Calculated properties

compound, symmetry, system, functional, remark, thermopower at 300 K for a doping level of 1e+18 cm⁻³ [μV K⁻¹], thermopower at 300 K for a doping level of 1e+19 cm⁻³ [μV K⁻¹], thermopower at 300 K for a doping level of 1e+20 cm⁻³ [μV K⁻¹], thermopower at 300 K for a doping level of 1e+21 cm⁻³ [μV K⁻¹]
RbPO3, P21/c, holes, HSE06 + spin-orbit coupling, "The holes are so heavy that they may hop rather than move in bands, which the calculation assumes", 754, 555, 357, 163